At the r²SCAN level, sodium tin fluoride (Na2SnF6) (P42/mnm) shows a mean atoms-in-molecules (AIM) basin volume for Na of 8.2 Å3, a mean atoms-in-molecules (AIM) basin volume for Sn of 9.3 Å3 and a mean atoms-in-molecules (AIM) basin volume for F of 17.0 Å3. At the r²SCAN level, zirconium vanadium nitride (Zr3V3N) (Fd-3m) shows a mean atoms-in-molecules (AIM) basin volume for Zr of 16.1 Å3, a mean atoms-in-molecules (AIM) basin volume for V of 17.4 Å3 and a mean atoms-in-molecules (AIM) basin volume for N of 12.3 Å3. At the r²SCAN level, intermetallic La2RhAu (R-3m) shows a mean atoms-in-molecules (AIM) basin volume for La of 23.1 Å3, a mean atoms-in-molecules (AIM) basin volume for Rh of 30.0 Å3 and a mean atoms-in-molecules (AIM) basin volume for Au of 34.5 Å3. At the r2SCAN+rVV10 level, CsKNa2I4 (P2/m) shows a mean atoms-in-molecules (AIM) basin volume for Cs of 39.2 Å3, a mean atoms-in-molecules (AIM) basin volume for K of 24.0 Å3, a mean atoms-in-molecules (AIM) basin volume for Na of 10.8 Å3 and a mean atoms-in-molecules (AIM) basin volume for I of 59.9 Å3.